First-principles data

PBE+D3(BJ) gives a 2D form of TaMoAs2I2 [Cm] (1 layer) a cleavage energy of 0.89 J m-2.
rev-vdW-DF2 predicts that a 2D form of Ge2SSe [Pmc2_1] (2 layers) has a cleavage energy of 0.49 J m-2.
PET-OMat-S+D3(BJ) (machine-learned potential) gives a 2D form of PtS2 [P-3m1] (1 layer) a cleavage energy of 0.60 J m-2.
PET-OMAD-S+D3(BJ) (machine-learned potential) predicts that a sheet of InGaSeTe [P3m1] (2 layers) has a cleavage energy of 0.39 J m-2.